First-principles data

DFT-r2SCAN run on Ho2HfS5 [Pnma], at 300 K finished: κ_L along a = 2.6 W/m·K, κ_L along b = 3.4 W/m·K, lattice part of the thermal conductivity along c = 3.3 W/m·K